Simulation summary

When Bi7NbO28Si8 (P1) is calculated with DFT-r2SCAN, the cell volume V is 586.5 Å³, the number of formula units Z is 1 and the volume per atom is 13.33 Å³. We ran DFT-HSE06 on cubic CsK2Sb and found that its volume of the conventional unit cell is 655.1 Å³, its number of formula units Z is 4 and its volume per atom is 40.94 Å³.